Simulation summary

* lithium zinc orthophosphate in I-4, +1% uniaxial strain parallel to [100]: DD-r2SCANH calculated VBM–CBM gap 8.66 eV